Simulation summary

* BaTiV$_2$O$_8$ (C2/m): r²SCAN formation energy -2.98 eV per atom
* MAX-phase V$_2$GeC: HSE formation energy -0.57 eV per atom
* Sc$_3$C (R$\bar{3}$m): LDA formation energy -0.29 eV per atom
* Pm$_4$Si$_3$ (I$\bar{4}$3d): r²SCAN formation energy -0.78 eV per atom
* Ni$_3$ZnO$_7$ (R$\bar{3}$): GAM formation energy -0.42 eV per atom
* Ca2Pd3Ge (R-3m): r²SCAN formation energy -0.81 eV per atom
* NiAgIn$_2$ (Imm2): r²SCAN formation energy -0.06 eV per atom
* TlCd(NO2)3 (R3): r²SCAN formation energy -0.49 eV per atom
* Co$_2$NiGe$_2$ (R3m): AM05 (remark: doubtful: it includes the strain energy of another functional's geometry) formation energy -0.19 eV per atom
* ReB$_3$ (R$\bar{3}$m): RPA@r²SCAN formation energy -0.07 eV per atom
* TaWRu4Rh2 (P4/mmm): BEEF-vdW formation energy -0.22 eV per atom
* LuGeAsTe4 (Pnma): r²SCAN formation energy -0.53 eV per atom